Simulation summary

formula & symmetry & functional & remark & result \\
\hline
elemental tin & R$\bar{3}$, #148 & MACE-MPA-0 (machine-learned potential) & doubtful: this method may have relaxed the cell to another structure than the given one & unit-cell volume (hexagonal axes, 24 atoms) 784.7 Å³ \\
ZnLa$_2$Sb$_4$ & P$\bar{4}$m2, #115 & MS0 & - & unit-cell volume (Z = 1) 197.2 Å³ \\
PbGeAs$_2$ & R3m, #160 & LDA & - & unit-cell volume (hexagonal axes) 344.6 Å³; number of formula units Z 3 \\
V5O8(PO4)3 & P-4 & HSE06 & - & unit-cell volume (28 atoms) 369.3 Å³ \\
Zr$_3$HfN$_4$ & Pm$\bar{3}$m, #221 & PBE & - & unit-cell volume 95.82 Å³; number of formula units Z 1 \\
PdYP & F$\bar{4}$3m, #216 & HSE06 & - & unit-cell volume 240.5 Å³; number of atoms in the cell 12; volume per atom 20.05 Å³ \\
Zr$_3$Se$_4$Te$_2$ & P$\bar{3}$m1, #164 & rev-vdW-DF2 & - & unit-cell volume 240.1 Å³; number of formula units Z 1; volume per atom 26.68 Å³ \\
orthorhombic germanium(II) telluride & - & HSE06+D3 & - & unit-cell volume 217.0 Å³; number of atoms in the cell 8 \\
BaMn3S4 & Cmc21 & r2SCAN & - & unit-cell volume (32 atoms) 740.2 Å³ \\
PbCdTe$_2$ & P3m1, #156 & MACE-MPA-0 (machine-learned potential) & - & unit-cell volume 170.0 Å³; number of formula units Z 1; volume per atom 42.49 Å³ \\
Cd$_5$STe$_4$ & Imm2, #44 & r2SCAN & - & unit-cell volume 660.9 Å³; number of formula units Z 2; volume per atom 33.05 Å³ \\
BeWO4 & F-43m & SevenNet-0 (machine-learned potential) & - & unit-cell volume 497.0 Å³; number of formula units Z 4 \\